First-principles data

r2SCAN run on monoclinic Sr₂YRuO₆ [P2₁/c, no. 14] finished: mass-specific heat capacity at 300 K = 0.446 kJ/(kg K)
r2SCAN run on GaAl3O6 [P-1] finished: mass-specific heat capacity at 300 K = 0.673 kJ/(kg K)
r2SCAN run on K2NiF4-type Ba₂ZrO₄ finished: mass-specific heat capacity at 300 K = 0.355 kJ/(kg K)
r2SCAN run on CaSnO3 [Pnma] finished: mass-specific heat capacity at 300 K = 0.483 kJ/(kg K)
r2SCAN run on orthorhombic ZnAlON [Pmc2₁, no. 26] finished: mass-specific heat capacity at 300 K = 0.576 kJ/(kg K)
r2SCAN run on C-type Sc₂O₃ finished: mass-specific heat capacity at 300 K = 0.693 kJ/(kg K)